[r2SCAN+SOC] MgPd5Ag4 in P4/mmm, (110) surface, 6.7 Å film (remark: doubtful: it includes the strain energy of another functional's geometry): surface energy = 1.28 J/m2
[r2SCAN shifted to the HSE06 gap] Mn2ScS4 in P41, #76: refractive index at 589 nm (across c) = 3.09, refractive index at 589 nm (along c) = 3.62
[r²SCAN] Gd4GeO8 in Pnma, #62 (remark: without LO-TO splitting): highest zone-center phonon frequency = 769 cm-1
[PBEsol] Y5LiIn4 in P4/mmm, #123, +0.8% uniaxial strain along [100]: volume = 25.2 Å³/atom
[r2SCAN+rVV10] NaLiScCl5 in C2/c, #15: quadrupole coupling size (Li) = 0.033 MHz, highest NQR line (Li) = 0.016 MHz, field gradient Vzz (Sc) = 1.80 ×10²¹ V/m², field gradient's asymmetry (Sc) = 0.58, quadrupole coupling size (Sc) = 9.56 MHz, highest NQR line (Sc) = 1.98 MHz
[HSE06+SOC] PtGeSe3 in C2/m, #12: undoped conductivity over relaxation time (best conducting, 900 K) = 0.0013 ×10¹⁸ per Ω m s, undoped conductivity over relaxation time (second, 900 K) = 0.0011 ×10¹⁸ per Ω m s, undoped conductivity over relaxation time (third, 900 K) = 0.00095 ×10¹⁸ per Ω m s
[PBEsol] NaYRuH6 in F-43m, #216: mean electron effective mass = 0.62 m_e
[r2SCAN+rVV10 shifted to the HSE06 gap] RbHgGa2I8 in P-3, #147: calculated onset above band gap = 0.19 eV, onset of direct absorption at 10 per μm = 0.73 eV, direct absorption at 589 nm = 2.8 per μm
[r2SCAN+U shifted to the HSE06 gap] CaFe4(PO4)4 in P-1, #2: refractive index at long wavelengths = 1.73, electronic permittivity = 2.98, refractive index at 589 nm = 1.77, birefringence at long wavelengths = 0.059, birefringence at 589 nm = 0.070, onset of direct absorption at 1 per μm = 2.76 eV
[r²SCAN] CaRhIn4 in Cmcm, #63: resistivity times mean free path along worst axis = 22.3 ×10⁻¹⁶ Ω m²
[r²SCAN] Zr4BN in Imma, #74: phonon-limited resistivity at 300 K = 32.4 μΩ cm
[HSE06+BSE] C4H11NO2Te in Pmn21: binding energy of the lowest direct exciton = 1.334 eV, energy of the lowest bright exciton = 3.121 eV, refractive index at 589 nm with excitons = 1.862